First-principles data

crystal, symmetry, system, functional, remark, result
monoclinic Bi₂MgO₄, "C2/m, no. 12", Mg_Bi, r²SCAN with HSE06 band edges, -, number of unpaired electrons in the +1 charge state 0.00; number of unpaired electrons in the 0 charge state 1; number of unpaired electrons in the -1 charge state 0.00
rutile HfO₂, -, Co_Hf, r²SCAN with HSE06 band edges, further charges may be stable, number of unpaired electrons in the +2 charge state 3; number of unpaired electrons in the 0 charge state 1; number of unpaired electrons in the -1 charge state 4; number of unpaired electrons in the -2 charge state 3; number of unpaired electrons in the -3 charge state 2
orthorhombic Ba₂CaPd₃O₆, "Fmmm, no. 69", "v_O, Wyckoff site 32p, x = 0.19, y = 0.12, z = 0.4", r²SCAN with HSE06 band edges, further charges may be stable, number of unpaired electrons in the 0 charge state 0.00; number of unpaired electrons in the -1 charge state 1; number of unpaired electrons in the -2 charge state 0.00
rhombohedral ScI₃, "R3̄, no. 148", Scᵢ, r²SCAN+rVV10 with HSE06 band edges, further charges may be stable, number of unpaired electrons in the +3 charge state 0.00; number of unpaired electrons in the +2 charge state 1; number of unpaired electrons in the +1 charge state 2; number of unpaired electrons in the 0 charge state 3
luzonite-type In₀.₂₅Ga₀.₇₅As, -, v_As, r²SCAN+rVV10 with HSE06 band edges, -, number of unpaired electrons in the +1 charge state 0.00; number of unpaired electrons in the 0 charge state 1; number of unpaired electrons in the -1 charge state 0.00; number of unpaired electrons in the -2 charge state 1
monoclinic BaGa₂Si₂O₈, "C2/c, no. 15", "Mg_Ga, 8f site at (0.13, 0.43, 0.89)", r²SCAN with HSE06 band edges, further charges may be stable, number of unpaired electrons in the 0 charge state 1; number of unpaired electrons in the -1 charge state 0.00
Y2MoO3(SeO3)3, P-1, "Cl on O's site, site 2i at 0.21 0.17 0.95", r²SCAN with HSE06 band edges, -, number of unpaired electrons in the +1 charge state 0.00; number of unpaired electrons in the 0 charge state 1
trigonal CsK₂Ho(PO₄)₂, "P3̄m1, no. 164", "v_O, Wyckoff 2d, x = 1/3, y = 2/3, z = 0.92", r²SCAN with HSE06 band edges, further charges may be stable, number of unpaired electrons in the +2 charge state 0.00; number of unpaired electrons in the +1 charge state 1; number of unpaired electrons in the 0 charge state 0.00